formula & space group & method & remark & result \\
\hline
Ca2LaNi2Pt7 & R-3m & r2SCAN meta-GGA & - & unit cell volume (hexagonal axes, 36 atoms) 639.7 Å³ \\
Mg2SnGeP4 & I-4 & r2SCAN+rVV10 & - & unit cell volume 372.8 Å³; number of atoms in the cell 16 \\
V2CrB6 & P6/mmm & DFT-LDA & doubtful & volume of the unit cell (9 atoms) 66.55 Å³ \\
BaYSe2F & P4/mmm & DFT-LDA & - & conventional cell volume 127.6 Å³; number of atoms in the cell 5; volume per atom 25.53 Å³ \\
ordered Si0.5Ge0.5 & Cc & Tersoff (force field) & - & volume of the unit cell (32 atoms) 680.7 Å³ \\
PtPd3Ge2Si2 & P4mm & PET-OMat-S (machine-learned potential) & - & cell volume 123.0 Å³; number of formula units Z 1 \\
SnMoS3Se & P3m1 & DFT-LDA & - & unit cell volume (Z = 1) 117.7 Å³ \\
Zr6IrSe2 & P-62m & r2SCAN meta-GGA & - & unit cell volume 180.4 Å³; number of formula units Z 1; volume per atom 20.04 Å³ \\
Zn5Ga6Al & C2/m & r2SCAN meta-GGA & - & volume of the unit cell (24 atoms) 392.4 Å³ \\
CaAg2O2 & I41/amd & MACE-MPA-0 (machine-learned potential) & - & unit-cell volume (Z = 4) 322.5 Å³ \\
24R-SiC & - & DFT-LDA & - & cell volume V (hexagonal axes, 48 atoms) 490.4 Å³ \\
Fr4ZrTe4 & Fmm2 & r2SCAN meta-GGA & - & cell volume 1955 Å³; number of formula units Z 4 \\
Y4PbPTe2 & Imma & DFT-LDA & - & conventional cell volume (Z = 4) 841.1 Å³ \\
CoZn3 & I4/mmm & r2SCAN meta-GGA & doubtful: a missing or small moment may come from starting with too little spin, or none & unit cell volume (8 atoms) 99.46 Å³ \\
CsI & Fm-3m & DFT (PBEsol) & - & cell volume V 446.7 Å³; number of formula units Z 4; volume per atom 55.84 Å³ \\
Mg2Ni2Sn & P-3m1 & r2SCAN+rVV10 & - & unit cell volume 84.10 Å³; number of formula units Z 1 \\
RhTaO4 & P-421m & r2SCAN+rVV10 & - & unit-cell volume (12 atoms) 133.3 Å³; volume per atom 11.11 Å³ \\
HfWAg & P4/nmm & PET-OMat-S (machine-learned potential) & - & unit-cell volume (6 atoms) 108.8 Å³ \\
NbV3O10 & Pmn21 & r2SCAN meta-GGA & - & volume of the unit cell 394.0 Å³; number of formula units Z 2; volume per atom 14.07 Å³ \\
MgB4 & Pnma & r2SCAN meta-GGA & - & unit cell volume (Z = 4) 177.2 Å³ \\
Pb4SnTe5 & I4/mmm & r2SCAN meta-GGA & - & unit cell volume 688.0 Å³; number of formula units Z 2; volume per atom 34.40 Å³ \\
InBNSb & P3m1 & AM05 & - & volume of the unit cell (4 atoms) 68.12 Å³ \\
W9P & Pmm2 & DFT (PBE) & - & cell volume V 317.0 Å³; number of formula units Z 2 \\
SnSe & P-6m2 & r2SCAN meta-GGA & - & cell volume (2 atoms) 54.71 Å³ \\
scheelite-type CaMoO4 & I41/a & DFT (PBEsol) & - & unit cell volume 306.0 Å³; number of formula units Z 4 \\
Au3Al & Pmmn & r2SCAN meta-GGA & - & volume of the unit cell (8 atoms) 134.2 Å³ \\
NaCs4NBr2 & R-3m & r2SCAN meta-GGA & - & volume of the conventional unit cell (hexagonal axes, 24 atoms) 917.8 Å³; volume per atom 38.24 Å³ \\
LiGaO2 & Pna21 & DFT-LDA & - & unit cell volume 164.0 Å³; number of atoms in the cell 16 \\
Pd3Sn & Pmmn & r2SCAN+rVV10 & - & unit cell volume (Z = 2) 126.3 Å³ \\
BaSrCuO3 & Imm2 & DFT-LDA & - & cell volume (Z = 2) 180.3 Å³ \\
Mo4Cr2InO17 & P-3m1 & PBE+U & - & volume of the unit cell 373.0 Å³; number of formula units Z 1 \\
delafossite AgAlO2 & R-3m & PET-MAD-S 1.6 (machine-learned potential) & - & conventional cell volume (hexagonal axes) 132.3 Å³; number of formula units Z 3; volume per atom 11.02 Å³ \\